First-principles data

GFN1-xTB (tight binding) gives Ga2PAs (space group Pmn21) a unit-cell volume of 185.8 Å³ and a number of formula units Z of 2. r²SCAN gives AlIn3P4 (space group Cm) a cell volume (16 atoms) of 388.7 Å³. r²SCAN+rVV10 gives SrAcAsSe (space group R3m) a cell volume V (hexagonal axes, 12 atoms) of 385.0 Å³. r²SCAN+rVV10 predicts that GeAs2S (space group Pmn21) has a volume of the conventional unit cell of 179.2 Å³, a number of atoms in the cell of 8 and a volume per atom of 22.40 Å³. r²SCAN predicts that Zr4Nb2Al3C3 (space group C2/c) has a unit cell volume (48 atoms) of 780.5 Å³. r²SCAN gives Sc3O5 (space group P21/c) a volume of the unit cell of 808.3 Å³ and a number of atoms in the cell of 64. r²SCAN predicts that Ni7Ir3 (space group C2/m) has a volume of the unit cell (20 atoms) of 237.0 Å³. LDA predicts that Mo4IrRhCu2 (space group P4/mmm) has a unit cell volume of 109.4 Å³ and a number of formula units Z of 1.